DFT results

According to r2SCAN, AsCa₂KRbSb (P4mm, tetragonal) has a calculated E_gap of 1.90 eV.
According to r2SCAN, Ni₁₂Sc₂Si₇ (P3̄, trigonal) has a bare plasma frequency ω_pl of 2.37 eV, a Fermi velocity v_F (rms) of 3.09 ×10⁵ m/s, an electrical resistivity times electron MFP of 28.3 ×10⁻¹⁶ Ω m², a lowest Drude plasma frequency of 2.16 eV, a largest principal plasma frequency of 2.75 eV and a ρ × λ (best axis) of 22.0 ×10⁻¹⁶ Ω m².
According to r2SCAN, a neutral Sc-site vacancy (8-fold site) in As₂BiSc₄ (P2₁/m, monoclinic) (supercell of 28 atoms) has a N(E) within ~0.4 eV of E_F of 0.619 states/eV per atom.
According to RS-DDH, Cl₄K₂O₂Os (I4/mmm, tetragonal) has a calculated E_gap of 5.21 eV.
According to r2SCAN+rVV10, C₁₀H₁₀AuN₂O₂S₈ (P2₁/c, monoclinic) has a mean atomic volume of 12.5 Å^3/atom.
According to r2SCAN, GeTe₂ (Pbcn, orthorhombic) has a formation enthalpy of 0.10 eV/atom.
According to HSE06, monoclinic NaSbS2 (C2/c) has a clamped-ion dielectric permittivity ε(∞) of 6.55, a n of 2.56, an optical anisotropy Δn of 0.575, a below-bandgap Fresnel reflectance of 0.192 and an electronic contribution to the polarizability of 15.1 Å³ per formula unit.
According to r2SCAN, a (221) slab of Mg₃Te₄Zn (P4̄3m, cubic) has an E_surf of 0.51 J/m2.
According to r2SCAN+U+rVV10, B₂GeNi₂O₆ (R3̄, rhombohedral) has an average partial charge on nickel by Bader partitioning of 1.34 e, an average partial charge on germanium by Bader partitioning of 1.41 e, an average partial charge on boron by Bader partitioning of 2.40 e and an average partial charge on oxygen by Bader partitioning of -1.48 e.
According to SCAN, BaBe2N2 (I4/mcm) has a crystallographic density D_x of 4.55 g/cm3.
According to r2SCAN, AlSc₅ (P4/mmm, tetragonal) has a μ_0M_s of 0.14 T and a spin polarization ratio at the Fermi level of 35 %.
At the r2SCAN level, Al₇LaZn₅ (Imm2, orthorhombic) shows a nearest-neighbour Zn–Zn distance of 2.59 Å, a nearest-neighbour Al–Al distance of 2.64 Å, a d_NN(Zn–Al) of 2.66 Å and a d_NN(La–Al) of 3.24 Å.